Crystal, Symmetry, System, Theory, Result
AgTiF6, P-1, -, Boltzmann equation in the hybrid HSE06, "mean width of the phonons, as a share of their frequency, at 300 K by the Boltzmann equation in HSE06 10.83 %"
VSiO3, R-3, temperature: 300, Boltzmann equation in the hybrid HSE06, "mean width of the phonons, as a share of their frequency, at 300 K by the Boltzmann equation in HSE06 0.70 %; share of the lattice thermal conductivity that is tunnelling between modes at 300 K by the Boltzmann equation in HSE06 1.00 %"